| compound | functional | closest atomic contact across the interface [Å] |
|---|---|---|
| CaAg(111)/PbS(100) | r2SCAN+rVV10 | 2.60 |
| Pb(111)/PdSb$_2$(111) | r2SCAN+rVV10 | 2.78 |